r²SCAN+rVV10 predicts that amorphous C63Si21N16 at 2.196 g/cm³ (remark: a learned potential made the glass) has a hydrostatic pressure of -3.6 GPa.

r²SCAN+rVV10 gives B:H glass (80 at.% B and 20 at.% H, ρ = 1.748 g/cm³) (remark: a learned potential made the glass; the alloy has partly unmixed) a hydrostatic pressure of -1.8 GPa.

r²SCAN+rVV10 gives SiCN:H glass (28 at.% Si, 61 at.% C, 5 at.% N and 6 at.% H, ρ = 2.060 g/cm³) (remark: a learned potential made the glass) a hydrostatic pressure of -3.1 GPa.